Computed values

When CaPdGa (space group Pnma) is calculated with r²SCAN, the resistivity times mean free path along worst axis is 25.1 ×10⁻¹⁶ Ω m². When ScRe2O6 (space group P21/c) is calculated with r²SCAN, the resistivity times mean free path along worst axis is 311 ×10⁻¹⁶ Ω m². We ran r²SCAN on LaYPtZn (space group Amm2) and found that its resistivity times mean free path along worst axis is 22.5 ×10⁻¹⁶ Ω m². When LaPd6Al4 (space group P-6m2) is calculated with r²SCAN, the resistivity times mean free path along worst axis is 17.7 ×10⁻¹⁶ Ω m². We ran r²SCAN on Y3Ni2In3 (space group P-62m) and found that its resistivity times mean free path along worst axis is 31.5 ×10⁻¹⁶ Ω m². We ran r²SCAN on Sr2RhSn2 (space group C2/m) and found that its resistivity times mean free path along worst axis is 69.7 ×10⁻¹⁶ Ω m². We ran r²SCAN on YScPtAg (space group P4mm) and found that its resistivity times mean free path along worst axis is 10.6 ×10⁻¹⁶ Ω m². We ran r2SCAN+rVV10 on La4PtSe2S (space group P2/m) and found that its resistivity times mean free path along worst axis is 43.3 ×10⁻¹⁶ Ω m². When Ca3RhPd2 (space group Cmmm) is calculated with r²SCAN, the resistivity times mean free path along worst axis is 22.9 ×10⁻¹⁶ Ω m². When Mg2ZrIn3 (space group Cmmm) is calculated with r²SCAN, the resistivity times mean free path along worst axis is 25.7 ×10⁻¹⁶ Ω m². We ran r2SCAN+rVV10 on SrPdBi (space group P6_3/mmc) and found that its resistivity times mean free path along worst axis is 32.3 ×10⁻¹⁶ Ω m² and its spin polarisation of current is -4 %. When Y2AuAl2 (space group P4/mbm) is calculated with r²SCAN, the resistivity times mean free path along worst axis is 22.6 ×10⁻¹⁶ Ω m². When La4InSn3 (space group Pmm2) is calculated with r²SCAN, the resistivity times mean free path along worst axis is 157 ×10⁻¹⁶ Ω m². We ran r²SCAN on Pd3B (space group P6_322) and found that its resistivity times mean free path along worst axis is 12.9 ×10⁻¹⁶ Ω m². When ZrPt5P (space group P4/mmm) is calculated with r²SCAN, the resistivity times mean free path along worst axis is 34.3 ×10⁻¹⁶ Ω m². We ran r²SCAN on Zr2Zn16Ga (space group R3m) and found that its resistivity times mean free path along worst axis is 22.1 ×10⁻¹⁶ Ω m².